Computed values

| Formula | Symmetry | Theory | Result |
|---|---|---|---|
| orthorhombic FePd₅ intermetallic | Cmmm, orthorhombic | PET-OMat-S (machine-learned potential) | unit-cell volume (12 atoms) 178.5 Å³ |
| GeSnO4 | C2 | DFT-PBEsol | cell volume V 445.6 Å³; number of formula units Z 4 |
| Sc2GeSb2Te7 | P-3m1 | SCAN+rVV10 | unit cell volume (12 atoms) 369.2 Å³ |
| tetragonal cadmium gallium aluminum telluride CdGaAlTe₄ | I4̄, tetragonal | DFT-r2SCAN | unit cell volume 462.0 Å³; number of formula units Z 2 |